| crystal | space group | functional | result |
|---|---|---|---|
| HfSi2 | Fddd | GGA-PBEsol | unit-cell volume 376.9 Å³; number of atoms in the cell 24 |
| TaNi<sub>3</sub>Si<sub>2</sub> | No. 12 | GGA-PBEsol | unit-cell volume (Z = 6) 440.3 Å³ |
| D022 niobium trialuminide | No. 139 | r²SCAN | unit-cell volume 126.1 Å³; number of formula units Z 2 |
| NiPd<sub>5</sub>In<sub>4</sub> | No. 12 | r²SCAN+rVV10 | unit-cell volume 365.7 Å³; number of formula units Z 2 |
| KAg<sub>2</sub>VS<sub>4</sub> | No. 121 | GGA-PBE | unit-cell volume (Z = 2) 390.6 Å³; volume per atom 24.41 Å³ |
| Ga<sub>7</sub>Te<sub>10</sub> | No. 155 | r²SCAN+rVV10 | unit-cell volume (hexagonal axes, 102 atoms) 3207 Å³; volume per atom 31.44 Å³ |
| Heusler Co<sub>2</sub>TiSn | No. 225 | r²SCAN | unit-cell volume 223.0 Å³; number of atoms in the cell 16 |
| Cu<sub>3</sub>Ag<sub>3</sub>O<sub>2</sub> | No. 1 | r²SCAN | unit-cell volume 104.0 Å³; number of formula units Z 1 |